{"formula": "F6NiSi", "sg": "P-31c, #163", "xc": "r2SCAN+U", "largest spin magnetic moment in an atom-centered sphere [Bohr magnetons]": 1.78}
{"formula": "TiRh", "sg": "P4/mmm", "xc": "r2SCAN", "largest spin magnetic moment in an atom-centered sphere [Bohr magnetons]": 0.28}
{"formula": "Ti2CrMnIr2Al2", "sg": "P-4m2", "xc": "r2SCAN", "largest spin magnetic moment in an atom-centered sphere [Bohr magnetons]": 3.12}
{"formula": "CrIr2Rh", "sg": "Ama2, #40", "xc": "r2SCAN", "largest spin magnetic moment in an atom-centered sphere [Bohr magnetons]": 2.22, "energy difference E_non-AM − E_AM between the most stable non-altermagnetic and altermagnetic orders [meV per magnetic atom]": -26}
{"formula": "Ca2CoSn2", "sg": "C2/m, #12", "xc": "r2SCAN", "largest spin magnetic moment in an atom-centered sphere [Bohr magnetons]": 1.80}
{"formula": "BaEu2NiO5", "sg": "Immm", "xc": "r2SCAN+U", "largest spin magnetic moment in an atom-centered sphere [Bohr magnetons]": 6.04}
{"formula": "Fe6LaSi6", "sg": "P6/mmm, #191", "xc": "r2SCAN", "largest spin magnetic moment in an atom-centered sphere [Bohr magnetons]": 2.39, "energy difference E_non-AM − E_AM between the most stable non-altermagnetic and altermagnetic orders [meV per magnetic atom]": -290}
{"formula": "O13P3W2", "sg": "P21/c, #14", "xc": "r2SCAN+U", "largest spin magnetic moment in an atom-centered sphere [Bohr magnetons]": 0.33, "energy difference E_non-AM − E_AM between the most stable non-altermagnetic and altermagnetic orders [meV per magnetic atom]": 0.0}
{"formula": "CrI6Sc", "sg": "P-31m, #162", "xc": "r2SCAN+U+rVV10", "largest spin magnetic moment in an atom-centered sphere [Bohr magnetons]": 3.18}
{"formula": "mäkinenite (NiSe)", "xc": "r2SCAN", "largest spin magnetic moment in an atom-centered sphere [Bohr magnetons]": 0.54}
{"formula": "CsCo2ScCl8", "sg": "C2/m", "xc": "r2SCAN+U+rVV10", "largest spin magnetic moment in an atom-centered sphere [Bohr magnetons]": 2.57}
{"formula": "As2CuGdMg", "sg": "P3m1, #156", "xc": "r2SCAN", "largest spin magnetic moment in an atom-centered sphere [Bohr magnetons]": 7.00}
{"formula": "γII-Li2MnO4Si", "xc": "r2SCAN+U", "largest spin magnetic moment in an atom-centered sphere [Bohr magnetons]": 4.08, "energy difference E_non-AM − E_AM between the most stable non-altermagnetic and altermagnetic orders [meV per magnetic atom]": -3.3}
{"formula": "Co2NiZr", "sg": "Cmcm, #63", "xc": "r2SCAN", "largest spin magnetic moment in an atom-centered sphere [Bohr magnetons]": 1.56, "energy difference E_non-AM − E_AM between the most stable non-altermagnetic and altermagnetic orders [meV per magnetic atom]": -223}
{"formula": "CaO4Tc", "sg": "I41/a, #88", "xc": "r2SCAN", "largest spin magnetic moment in an atom-centered sphere [Bohr magnetons]": 0.41}
{"formula": "Am2BaO6Sr", "sg": "P21/m, #11", "xc": "r2SCAN", "largest spin magnetic moment in an atom-centered sphere [Bohr magnetons]": 4.62, "avg. spin splitting (VBM − 1 eV to VBM) [eV]": 0.002, "average spin splitting in the lowest 1 eV of unoccupied states [eV]": 0.001, "energy difference E_non-AM − E_AM between the most stable non-altermagnetic and altermagnetic orders [meV per magnetic atom]": 4.4}
{"formula": "HfV2", "sg": "P63/mmc", "xc": "r2SCAN", "largest spin magnetic moment in an atom-centered sphere [Bohr magnetons]": 1.57, "energy difference E_non-AM − E_AM between the most stable non-altermagnetic and altermagnetic orders [meV per magnetic atom]": -15}
{"formula": "Cl7CsTi2", "sg": "P21/m, #11", "xc": "r2SCAN+U+rVV10", "largest spin magnetic moment in an atom-centered sphere [Bohr magnetons]": 0.79, "energy difference E_non-AM − E_AM between the most stable non-altermagnetic and altermagnetic orders [meV per magnetic atom]": -5.8}
{"formula": "Ba2Cr2F11Fr", "sg": "I4/mmm, #139", "xc": "r2SCAN+U", "largest spin magnetic moment in an atom-centered sphere [Bohr magnetons]": 2.39}
{"formula": "Cr2Ir2Ni5", "sg": "P-1, #2", "xc": "r2SCAN", "largest spin magnetic moment in an atom-centered sphere [Bohr magnetons]": 2.45}
{"formula": "As2CrTi", "sg": "P-3m1, #164", "xc": "r2SCAN", "largest spin magnetic moment in an atom-centered sphere [Bohr magnetons]": 2.89}
{"formula": "CuNiP2O7", "sg": "P-1", "xc": "r2SCAN+U", "largest spin magnetic moment in an atom-centered sphere [Bohr magnetons]": 1.74}
{"formula": "Cl10Cs3ORu2", "sg": "I4/mmm, #139", "xc": "r2SCAN+rVV10", "largest spin magnetic moment in an atom-centered sphere [Bohr magnetons]": 0.97}
{"formula": "As2BaCoMn", "sg": "I-4m2, #119", "xc": "r2SCAN", "largest spin magnetic moment in an atom-centered sphere [Bohr magnetons]": 3.67}